{"compound": "YMgNi4", "space_group": "F-43m", "method": "DFT-r2SCAN", "yttrium 4d density of states at the Fermi energy per eV per yttrium atom": 0.23, "nickel 3d density of states at the Fermi energy per eV per nickel atom": 0.72}
{"compound": "La2Sc3In4", "space_group": "P2_1/c", "method": "DFT-r2SCAN", "lanthanum 5d density of states at the Fermi energy per eV per lanthanum atom": 0.63, "lanthanum 4f density of states at the Fermi energy per eV per lanthanum atom": 0.058, "scandium 3d density of states at the Fermi energy per eV per scandium atom": 0.71, "indium 5s density of states at the Fermi energy per eV per indium atom": 0.010, "indium 5p density of states at the Fermi energy per eV per indium atom": 0.40}
{"compound": "TaMnNi2", "space_group": "P4/mmm", "method": "DFT-r2SCAN", "tantalum 5d density of states at the Fermi energy per eV per tantalum atom": 0.36, "manganese 3d density of states at the Fermi energy per eV per manganese atom": 0.44, "nickel 3d density of states at the Fermi energy per eV per nickel atom": 0.33}
{"compound": "Sc2AsTe", "space_group": "P6_3/mmc", "method": "DFT-r2SCAN", "scandium 3d density of states at the Fermi energy per eV per scandium atom": 0.97, "arsenic 4s density of states at the Fermi energy per eV per arsenic atom": 0.002, "arsenic 4p density of states at the Fermi energy per eV per arsenic atom": 0.040, "tellurium 5s density of states at the Fermi energy per eV per tellurium atom": 0.003, "tellurium 5p density of states at the Fermi energy per eV per tellurium atom": 0.052}
{"compound": "SrY2Ni4Ga2", "space_group": "C2/m", "method": "DFT-r2SCAN", "strontium 4d density of states at the Fermi energy per eV per strontium atom": 0.30, "yttrium 4d density of states at the Fermi energy per eV per yttrium atom": 0.71, "nickel 3d density of states at the Fermi energy per eV per nickel atom": 0.53, "gallium 4s density of states at the Fermi energy per eV per gallium atom": 0.029, "gallium 4p density of states at the Fermi energy per eV per gallium atom": 0.49}
{"compound": "La2HfRh4As3", "space_group": "P-4m2", "method": "DFT-r2SCAN", "lanthanum 5d density of states at the Fermi energy per eV per lanthanum atom": 0.62, "lanthanum 4f density of states at the Fermi energy per eV per lanthanum atom": 0.087, "hafnium 5d density of states at the Fermi energy per eV per hafnium atom": 0.75, "rhodium 4d density of states at the Fermi energy per eV per rhodium atom": 0.56, "arsenic 4s density of states at the Fermi energy per eV per arsenic atom": 0.014, "arsenic 4p density of states at the Fermi energy per eV per arsenic atom": 0.28}
{"compound": "Nb4FeGe3", "space_group": "I4/mcm", "method": "DFT-r2SCAN", "niobium 4d density of states at the Fermi energy per eV per niobium atom": 0.59, "iron 3d density of states at the Fermi energy per eV per iron atom": 0.71, "germanium 4s density of states at the Fermi energy per eV per germanium atom": 0.007, "germanium 4p density of states at the Fermi energy per eV per germanium atom": 0.10}
{"compound": "CoZn3", "space_group": "I4/mmm", "method": "DFT-r2SCAN", "cobalt 3d density of states at the Fermi energy per eV per cobalt atom": 0.32, "zinc 3d density of states at the Fermi energy per eV per zinc atom": 0.003}
{"compound": "ScAg3Zn8", "space_group": "P3m1", "method": "DFT-r2SCAN", "scandium 3d density of states at the Fermi energy per eV per scandium atom": 1.25, "silver 4d density of states at the Fermi energy per eV per silver atom": 0.061, "zinc 3d density of states at the Fermi energy per eV per zinc atom": 0.009}
{"compound": "NbPt12Sn3", "space_group": "P4/mmm", "method": "DFT-r2SCAN", "niobium 4d density of states at the Fermi energy per eV per niobium atom": 1.18, "platinum 5d density of states at the Fermi energy per eV per platinum atom": 0.21, "tin 5s density of states at the Fermi energy per eV per tin atom": 0.008, "tin 5p density of states at the Fermi energy per eV per tin atom": 0.23}
{"compound": "CuAu6Sn", "space_group": "P4/mmm", "method": "DFT-r2SCAN", "copper 3d density of states at the Fermi energy per eV per copper atom": 0.094, "gold 5d density of states at the Fermi energy per eV per gold atom": 0.11, "tin 5s density of states at the Fermi energy per eV per tin atom": 0.16, "tin 5p density of states at the Fermi energy per eV per tin atom": 0.54}
{"compound": "Ni3Au2Al2", "space_group": "R-3m", "method": "DFT-r2SCAN", "nickel 3d density of states at the Fermi energy per eV per nickel atom": 0.57, "gold 5d density of states at the Fermi energy per eV per gold atom": 0.12, "aluminum 3p density of states at the Fermi energy per eV per aluminum atom": 0.36}
{"compound": "La2Pt3AuZn4", "space_group": "P-4m2", "method": "DFT-r2SCAN", "lanthanum 5d density of states at the Fermi energy per eV per lanthanum atom": 0.90, "lanthanum 4f density of states at the Fermi energy per eV per lanthanum atom": 0.12, "platinum 5d density of states at the Fermi energy per eV per platinum atom": 0.25, "gold 5d density of states at the Fermi energy per eV per gold atom": 0.11, "zinc 3d density of states at the Fermi energy per eV per zinc atom": 0.010}
{"compound": "NiCu3Zn2", "space_group": "C2/m", "method": "DFT-r2SCAN", "nickel 3d density of states at the Fermi energy per eV per nickel atom": 0.48, "copper 3d density of states at the Fermi energy per eV per copper atom": 0.074, "zinc 3d density of states at the Fermi energy per eV per zinc atom": 0.007}
{"compound": "ZrNbNi6", "space_group": "P-6m2", "method": "DFT-r2SCAN", "zirconium 4d density of states at the Fermi energy per eV per zirconium atom": 0.32, "niobium 4d density of states at the Fermi energy per eV per niobium atom": 0.96, "nickel 3d density of states at the Fermi energy per eV per nickel atom": 0.41}
{"compound": "V2Ni3Ir4", "space_group": "C2/m", "method": "DFT-r2SCAN", "vanadium 3d density of states at the Fermi energy per eV per vanadium atom": 0.92, "nickel 3d density of states at the Fermi energy per eV per nickel atom": 1.01, "iridium 5d density of states at the Fermi energy per eV per iridium atom": 0.70}
{"compound": "Y2AuGa3", "space_group": "Fmmm", "method": "DFT-r2SCAN", "yttrium 4d density of states at the Fermi energy per eV per yttrium atom": 0.76, "gold 5d density of states at the Fermi energy per eV per gold atom": 0.098, "gallium 4s density of states at the Fermi energy per eV per gallium atom": 0.009, "gallium 4p density of states at the Fermi energy per eV per gallium atom": 0.28}
{"compound": "SrAu9Sn2", "space_group": "R-3m", "method": "DFT-r2SCAN", "strontium 4d density of states at the Fermi energy per eV per strontium atom": 0.28, "gold 5d density of states at the Fermi energy per eV per gold atom": 0.074, "tin 5s density of states at the Fermi energy per eV per tin atom": 0.090, "tin 5p density of states at the Fermi energy per eV per tin atom": 0.54}
{"compound": "SrAu4Ga8Si", "space_group": "P4mm", "method": "DFT-r2SCAN", "strontium 4d density of states at the Fermi energy per eV per strontium atom": 0.36, "gold 5d density of states at the Fermi energy per eV per gold atom": 0.076, "gallium 4s density of states at the Fermi energy per eV per gallium atom": 0.081, "gallium 4p density of states at the Fermi energy per eV per gallium atom": 0.29, "silicon 3p density of states at the Fermi energy per eV per silicon atom": 0.36}
{"compound": "Rh2SbAs", "space_group": "Pmc21", "method": "DFT-r2SCAN", "rhodium 4d density of states at the Fermi energy per eV per rhodium atom": 0.50, "antimony 5s density of states at the Fermi energy per eV per antimony atom": 0.049, "antimony 5p density of states at the Fermi energy per eV per antimony atom": 0.21, "arsenic 4s density of states at the Fermi energy per eV per arsenic atom": 0.099, "arsenic 4p density of states at the Fermi energy per eV per arsenic atom": 0.21}
{"compound": "SrAgSnTe3", "space_group": "P21/m", "method": "r2SCAN+rVV10", "silver 4d density of states at the Fermi energy per eV per silver atom": 0.11, "strontium 4d density of states at the Fermi energy per eV per strontium atom": 0.20, "tin 5s density of states at the Fermi energy per eV per tin atom": 0.52, "tin 5p density of states at the Fermi energy per eV per tin atom": 0.045, "tellurium 5s density of states at the Fermi energy per eV per tellurium atom": 0.009, "tellurium 5p density of states at the Fermi energy per eV per tellurium atom": 0.64}
{"compound": "MoFe5Pt6", "space_group": "Immm", "method": "DFT-r2SCAN", "molybdenum 4d density of states at the Fermi energy per eV per molybdenum atom": 1.00, "iron 3d density of states at the Fermi energy per eV per iron atom": 0.59, "platinum 5d density of states at the Fermi energy per eV per platinum atom": 0.26}
{"compound": "BaAuZn2Al", "space_group": "Imm2", "method": "DFT-r2SCAN", "barium 5d density of states at the Fermi energy per eV per barium atom": 0.88, "gold 5d density of states at the Fermi energy per eV per gold atom": 0.072, "zinc 3d density of states at the Fermi energy per eV per zinc atom": 0.008, "aluminum 3p density of states at the Fermi energy per eV per aluminum atom": 0.70}
{"compound": "Ca2La3Pd4", "space_group": "P2_1/c", "method": "DFT-r2SCAN", "calcium 3d density of states at the Fermi energy per eV per calcium atom": 0.28, "lanthanum 5d density of states at the Fermi energy per eV per lanthanum atom": 1.03, "lanthanum 4f density of states at the Fermi energy per eV per lanthanum atom": 0.085, "palladium 4d density of states at the Fermi energy per eV per palladium atom": 0.10}
{"compound": "Ca4PdAg", "space_group": "P4/mcc", "method": "DFT-r2SCAN", "calcium 3d density of states at the Fermi energy per eV per calcium atom": 0.50, "palladium 4d density of states at the Fermi energy per eV per palladium atom": 0.13, "silver 4d density of states at the Fermi energy per eV per silver atom": 0.024}
{"compound": "La5CuPb3", "space_group": "P6_3/mcm", "method": "DFT-r2SCAN", "lanthanum 5d density of states at the Fermi energy per eV per lanthanum atom": 0.95, "lanthanum 4f density of states at the Fermi energy per eV per lanthanum atom": 0.073, "copper 3d density of states at the Fermi energy per eV per copper atom": 0.050, "lead 6s density of states at the Fermi energy per eV per lead atom": 0.012, "lead 6p density of states at the Fermi energy per eV per lead atom": 0.15}
{"compound": "Sr3Al2Si3", "space_group": "Cmcm", "method": "DFT-r2SCAN", "strontium 4d density of states at the Fermi energy per eV per strontium atom": 0.46, "aluminum 3p density of states at the Fermi energy per eV per aluminum atom": 0.37, "silicon 3p density of states at the Fermi energy per eV per silicon atom": 0.29}
{"compound": "Mg3Pd3In", "space_group": "R-3m", "method": "DFT-r2SCAN", "palladium 4d density of states at the Fermi energy per eV per palladium atom": 0.18, "indium 5s density of states at the Fermi energy per eV per indium atom": 0.14, "indium 5p density of states at the Fermi energy per eV per indium atom": 0.52}
{"compound": "NbNi9As2", "space_group": "P4/mmm", "method": "DFT-r2SCAN", "niobium 4d density of states at the Fermi energy per eV per niobium atom": 0.32, "nickel 3d density of states at the Fermi energy per eV per nickel atom": 0.46, "arsenic 4s density of states at the Fermi energy per eV per arsenic atom": 0.046, "arsenic 4p density of states at the Fermi energy per eV per arsenic atom": 0.40}
{"compound": "Ca2GaSi3", "space_group": "Fmmm", "method": "DFT-r2SCAN", "calcium 3d density of states at the Fermi energy per eV per calcium atom": 0.44, "gallium 4s density of states at the Fermi energy per eV per gallium atom": 0.11, "gallium 4p density of states at the Fermi energy per eV per gallium atom": 0.28, "silicon 3p density of states at the Fermi energy per eV per silicon atom": 0.24}
{"compound": "HfTiNi4", "space_group": "F-43m", "method": "DFT-r2SCAN", "hafnium 5d density of states at the Fermi energy per eV per hafnium atom": 0.63, "titanium 3d density of states at the Fermi energy per eV per titanium atom": 1.39, "nickel 3d density of states at the Fermi energy per eV per nickel atom": 0.57}
{"compound": "ScRhGa4", "space_group": "Cmcm", "method": "DFT-r2SCAN", "scandium 3d density of states at the Fermi energy per eV per scandium atom": 0.50, "rhodium 4d density of states at the Fermi energy per eV per rhodium atom": 0.30, "gallium 4s density of states at the Fermi energy per eV per gallium atom": 0.039, "gallium 4p density of states at the Fermi energy per eV per gallium atom": 0.18}